Formula & Space group & Method & Remark & Result \\
\hline
K$_{2}$TaO$_{6}$P & Pnma & r2SCAN+rVV10 & - & net magnetic moment 0.00 μB per formula unit \\
MnNaRbI$_{4}$ & P2$_{1}$/m & r2SCAN+U+rVV10 & - & total spin moment 0.00 μB per formula unit \\
Ti$_{5}$ON$_{4}$ & I4/mmm & PBE & - & magnetic moment 0.00 μB per formula unit \\
Ni$_{4}$MoTi & F-43m & PBE & another spin order may be lower & total magnetic moment 2.22 μB per formula unit \\
CrClBr2 & C2/m & HLE17 & - & total spin moment per formula unit 3.0 μB \\
Sc6SbO12 & R-3 & r2SCAN & - & magnetic moment per formula unit 1.00 μB \\
BiTeCl & P63mc & r2SCAN+rVV10 & - & magnetic moment per formula unit 0.00 μB \\
MnFe3Te4 & P-42m & rev-vdW-DF2+SOC & - & total spin moment per formula unit 0.31 μB \\